* K2NdP2S7 (P21/c), (10-3) surface, ending in half a plane of S over half a plane of K4S8, half a plane of S and P: r2SCAN+rVV10 (remark: 4f levels left out) filled surface-state position with respect to the VB maximum 0.15 eV, mean tensile surface stress (τ11 + τ22)/2 0.2 N/m
* Cu2O (Fd-3m), (111) surface, ending in half a plane of Cu over O: DFT (r2SCAN) filled surface-state position with respect to the VB maximum 0.39 eV, E_CBM − ESS (lowest unoccupied surface state) 0.60 eV, mean tensile surface stress (τ11 + τ22)/2 0.0 N/m
* CaSeO4 (I41/a), (112) surface, ending in O over O, O and O: DFT (r2SCAN) filled surface-state position with respect to the VB maximum 0.47 eV, mean tensile surface stress (τ11 + τ22)/2 1.3 N/m
* double perovskite Ca2ScSbO6 (10-1), top layer O, then O and O: DFT (r2SCAN) filled surface-state position with respect to the VB maximum 0.48 eV, E_CBM − ESS (lowest unoccupied surface state) 1.08 eV, mean tensile surface stress (τ11 + τ22)/2 2.2 N/m
* tetragonal BaAgSeF (101) (P4/nmm, tetragonal), top layer Se, then AgF: DFT (r2SCAN) filled surface-state position with respect to the VB maximum 0.51 eV, mean tensile surface stress (τ11 + τ22)/2 0.2 N/m
* orthorhombic ZrO2 (110) (Pca21, orthorhombic), top layer 2 O, then O: DFT (r2SCAN) filled surface-state position with respect to the VB maximum 0.37 eV, mean tensile surface stress (τ11 + τ22)/2 -0.6 N/m
* rhombohedral ZnRhF6 (0001) (R-3, rhombohedral), top layer half a plane of Zn, then 3 F: DFT (r2SCAN) filled surface-state position with respect to the VB maximum 0.12 eV, mean tensile surface stress (τ11 + τ22)/2 -1.1 N/m
* BaMnS2 (Cmcm), (100) surface, ending in BaMnS2 over BaMnS2: r2SCAN+rVV10 filled surface-state position with respect to the VB maximum 0.16 eV, mean tensile surface stress (τ11 + τ22)/2 0.2 N/m